Simulation summary

r2SCAN meta-GGA gives SrMg5P4 (P-3m1) (remark: without LO-TO splitting) a top zone-centre optical mode of 359 cm^-1.

r2SCAN meta-GGA gives monoclinic BaSiP₂O₈ (C2/m) (at 6 GPa) (remark: without LO-TO splitting) a top zone-centre optical mode of 1234 cm^-1.